Formula; Space group; Theory; Result
hexagonal intermetallic DyZnSn; #194; r²SCAN; "elongation of the equilibrium morphology 1; Wulff shape flatness 1.136; area-weighted mean surface energy from the Wulff construction 1.14 J/m^2; E_form (5 nm NP) -0.479 eV/atom; sphericity of the equilibrium crystal shape 0.94"
orthorhombic LuAsSe; #62; r²SCAN; "elongation of the equilibrium morphology 1.01; Wulff shape flatness 1.73; percentage of total facet area from the dominant form in the equilibrium morphology 43 %; area-weighted mean surface energy from the Wulff construction 0.594 J/m^2; E_form (5 nm NP) -1.421 eV/atom; sphericity of the equilibrium crystal shape 0.87"